Computed values

1. GaCuGeP3 (space group P2, #3): r2SCAN+rVV10 average volume per atom 18.6 Å3/atom
2. Al2NiS4 (space group P4_122, #91): r²SCAN shortest Al–S bond length 2.27 Å, shortest Ni–S bond length 2.39 Å
3. CrLuO4 (space group I4_122, #98): r2SCAN+U (remark: without LO-TO splitting) top zone-centre optical mode 901 1/cm
4. GaPSe3S (space group P1, #1): r2SCAN+rVV10 and r2SCAN frequency of the most intense Raman mode 179 1/cm, strongest Raman peak area as % of total spectral area 27, scattering efficiency per unit path length and solid angle of the strongest Raman peak 2400 ×10⁻⁹ per cm per sr, Raman scattering efficiency dS/dΩ summed over all modes 8900 ×10⁻⁹ per cm per sr, average electronic contribution to the dielectric constant 6.35
5. VBaP (space group P4/nmm, #129): r2SCAN+rVV10 net magnetization 0.00 μB per atom
6. AgNb5 (space group Cmmm, #65), +1.5% uniaxial strain along [100]: HSE lowest zone-center optical phonon frequency (negative if imaginary) 92.13 1/cm
7. CrTa2YC4 (space group Cmcm, #63): r²SCAN worst-axis ρ_0λ 55.4 ×10⁻¹⁶ Ω m²
8. Ti2CrIr2NiAl2 (space group P-4m2): r²SCAN (remark: doubtful) K_0 196 GPa
9. Ti2NbPt9 (space group P4/mmm): r²SCAN g(E_F) 0.66 per eV per atom
10. Al3ZnPd3Co2 (space group I4mm, #107): r²SCAN formation energy from the elements -0.59 eV atom⁻¹
11. Nb4MgO10 (space group P1, #1): HSE06 + SOC Seebeck coefficient at zero doping and T = 600 K -530 μV K⁻¹, Seebeck coefficient at zero doping and T = 900 K -418 μV K⁻¹
12. BiAgCa2S4 (space group Fmm2, #42), vanadium replacing calcium, in the growth that favours it most: r2SCAN with HSE06 band edges E_f(q = +3, E_F = E_VBM) 0.61 eV, E_f(q = +2, E_F = E_VBM) 0.31 eV, E_f(q = +1, E_F = E_VBM) 0.42 eV, E_f(q = 0, E_F = E_VBM) 0.93 eV, E_f(q = -1, E_F = E_VBM) 2.79 eV
13. Pt2Rh2NiCo4 (space group C2/m, #12): r²SCAN worst-axis ρ_0λ 12.7 ×10⁻¹⁶ Ω m², current spin polarization 42 %
14. InNb4B2S (space group P-6m2, #187): r²SCAN elastic tensor component C11 305 GPa, elastic tensor component C12 82.5 GPa, elastic tensor component C13 107 GPa, elastic tensor component C33 285 GPa, elastic tensor component C44 127 GPa
15. PaSr3O6 (space group R-3, #148): r²SCAN Sr 4d PDOS at E_F (states/eV/Sr atom) 0.081, Pa 6d PDOS at E_F (states/eV/Pa atom) 0.004, Pa 5f PDOS at E_F (states/eV/Pa atom) 0.28, O 2p PDOS at E_F (states/eV/O atom) 0.57
16. RuIrO4 (space group Pmn21), +2.4% biaxial strain in the (001) plane: PBEsol+DMFT largest lasting magnetic moment of any d shell in the paramagnetic regime 0.389 μ_B, max. d-shell μ_inst 1.531 μ_B, quasiparticle mass renormalization 1.232
17. Bi2SnAu2 (space group P2_1/m, #11): optB88-vdW mean density of states in a window of roughly ±0.4 eV centred on E_F 0.429 states/eV per atom
18. Li4ZnN6H12 (space group C222_1, #20): r²SCAN vibrational free energy at 50 K 194 meV/atom, vibrational free energy at 100 K 193 meV/atom, vibrational free energy at 200 K 188 meV/atom, vibrational free energy at 298 K 178 meV/atom, vibrational free energy at 600 K 121 meV/atom, vibrational free energy at 1000 K 5 meV/atom
19. Cd2RuC6N6 (space group P-31m, #162): r²SCAN shear elastic modulus 21.2 GPa, E 57.4 GPa, Poisson's ratio 0.35, crystallographic density D_x 3.46 g cm⁻³, modulus of hydrostatic compression 64.1 GPa, universal elastic anisotropy index 1.2
20. LiCoC2O6 (space group R-3, #148): r2SCAN+U shifted to the HSE06 gap RI at 589 nm (polarization ⊥ c) 2.17, c-axis refractive index at 589 nm 1.77
21. AgYCa2Se4 (space group P2/m, #10): r2SCAN+rVV10 ratio of bulk modulus to shear modulus 1.96, P-wave velocity V_P 4.53 km s⁻¹, transverse acoustic velocity 2.50 km s⁻¹, v_m 2.78 km s⁻¹, Debye temperature θ_D 284 K, minimum lattice thermal conductivity 0.62 W/(m K)
22. TiLi2S3 (space group C2/c, #15): r²SCAN (remark: without LO-TO splitting) top zone-centre optical mode 410 1/cm
23. Bi4InSe7 (space group P-3m1, #164), +2% biaxial strain in the (0001) plane: rVV10 strain energy per atom 4.255 meV/atom, ⟨σ_∥⟩ (tension positive) 1.228 GPa
24. OsY4Br4 (space group C2/c, #15), at 600 K: r2SCAN+rVV10 median phonon group velocity (heat-carrying modes, minimum-κ direction) 1.4 km s⁻¹, κ-weighted median phonon lifetime for transport along the least conductive direction 7.5 ps
25. GaKH2 (space group Cmcm, #63), electron carriers: r2SCAN + SOC maximum power factor divided by relaxation time at 300 K 5.3 ×10¹⁰ W/(m K² s), maximum power factor divided by relaxation time at 600 K 17 ×10¹⁰ W/(m K² s), maximum power factor divided by relaxation time at 900 K 33 ×10¹⁰ W/(m K² s)
26. Au2Ag4Pd3Mn2 (space group C2/m, #12): PET-OMat-S (machine-learned potential) formation energy from the elements -0.12 eV atom⁻¹
27. Y2(SeO3)3 (space group P-1): r²SCAN (remark: without LO-TO splitting) top zone-centre optical mode 896 1/cm
28. Tl2CrU2S6 (space group C2/m): r2SCAN+rVV10 magnetization 0.32 T, spin polarisation P(E_F) 100 %
29. SnZn3Pd4La2 (space group P-4m2, #115): r²SCAN unscreened Drude ħω_p 3.98 eV, minimum Drude plasma frequency over polarization directions 2.61 eV, energy of the lowest-lying plasmon 11.20 eV, −ε′/ε″ (633 nm) 0.61, solar-weighted absorptance of an optically thick sample 36 %, visible transmittance T_vis at a film thickness of 10 nm 35 %
30. Cs2GeI4 (space group I4/mmm, #139), neutral iodine vacancy (next to 2 Ge), 35-atom cell: r2SCANh maximum local spin moment 0.214 μ_B
31. LaAsS (space group Pnma): r²SCAN (remark: metallic, and in good metals electrons carry most of the heat) ratio of bulk modulus to shear modulus 1.59, P-wave velocity V_P 4.97 km s⁻¹, transverse acoustic velocity 2.90 km s⁻¹, v_m 3.22 km s⁻¹, Debye temperature θ_D 332 K, minimum lattice thermal conductivity 0.72 W/(m K)
32. Hf2Sc3Si4 (space group P4_12_12, #92), (1 0 0)-oriented surface, 2 Si termination above Sc: r²SCAN γ_surf 1.84 J m⁻²